Calculated properties

Q: What does PET-OMat-S (machine-learned potential) give for YLu3Zn2In2 in P-4m2?
A: The conventional cell volume (Z = 1) is 189.3 Å³ and the volume per atom is 23.66 Å³.

Q: What does HISS give for Mg3HgRhNi in C2?
A: The conventional cell volume is 214.2 Å³, the number of atoms in the cell is 12 and the volume per atom is 17.85 Å³.